First-principles data

We ran r2SCAN on trigonal Cu2PtMg3 (space group No. 164) and found that its spectral width of the indefinite-permittivity range is 0.00 eV and its average interband contribution to Im(ε) in the 800–2500 nm range is 30.

We ran r2SCAN on tetragonal Al3AuY4 (space group No. 123) and found that its spectral width of the indefinite-permittivity range is 0.00 eV and its average interband contribution to Im(ε) in the 800–2500 nm range is 32.

We ran r2SCAN on orthorhombic ZnCo4Fe (space group No. 65) and found that its spectral width of the indefinite-permittivity range is 0.00 eV and its average interband contribution to Im(ε) in the 800–2500 nm range is 26.

We ran r2SCAN on Ca3Ga11 (space group Immm) and found that its spectral width of the indefinite-permittivity range is 0.00 eV and its average interband contribution to Im(ε) in the 800–2500 nm range is 45.

When SrRh (space group P63/mmc) is calculated with r2SCAN, the spectral width of the indefinite-permittivity range is 0.75 eV and the average interband contribution to Im(ε) in the 800–2500 nm range is 13.

We ran r2SCAN on orthorhombic AlNiCa (space group No. 62) and found that its spectral width of the indefinite-permittivity range is 0.00 eV and its average interband contribution to Im(ε) in the 800–2500 nm range is 38.

When La2ScZrAs4 (space group P2/m) is calculated with r2SCAN, the spectral width of the indefinite-permittivity range is 0.00 eV and the average interband contribution to Im(ε) in the 800–2500 nm range is 3.7.

We ran r2SCAN on tetragonal IrV7 (space group No. 139) and found that its spectral width of the indefinite-permittivity range is 0.00 eV and its average interband contribution to Im(ε) in the 800–2500 nm range is 55.

We ran r2SCAN on Sc2Ni2Rh4P (space group I4/mmm) and found that its spectral width of the indefinite-permittivity range is 0.00 eV and its average interband contribution to Im(ε) in the 800–2500 nm range is 31.

When tetragonal Al4MgSc5 (space group No. 123) is calculated with r2SCAN, the spectral width of the indefinite-permittivity range is 0.00 eV and the average interband contribution to Im(ε) in the 800–2500 nm range is 25.

When Sc2PdO (space group C2/m) is calculated with r2SCAN, the spectral width of the indefinite-permittivity range is 0.00 eV and the average interband contribution to Im(ε) in the 800–2500 nm range is 24.

When Nb3IrN (space group Cmcm) is calculated with r2SCAN, the spectral width of the indefinite-permittivity range is 0.00 eV and the average interband contribution to Im(ε) in the 800–2500 nm range is 52.